First-principles data

Q: What does hybrid DFT (HSE06) give for Cu4OS3 [I-42m, no. 121] (2.5 GPa)?
A: The softest optical mode frequency at q = 0 (negative if unstable) is 101.7 cm⁻¹.

Task: estimate the PET-OMat-S (machine-learned potential) result for chalcopyrite AlLiTe2.
Answer: ΔH_f -0.7 eV atom⁻¹